Simulation summary

At the PBEsol level, PbBiFeTiO6 (Imm2) (remark: other calculations of this phase find no net moment) shows a net magnetic moment of 5.0 μB per formula unit.
According to PBE+U, V₂CrMnO₆ (P2₁/m) (remark: another spin order may be lower) has a net magnetic moment of 11.0 μB per formula unit.